Computed values

MnPd8 (space group I4/mmm) by r2SCAN, harmonic, at constant volume => lattice specific heat at 298 K in the harmonic approximation (r2SCAN) 214.2 J/(mol K)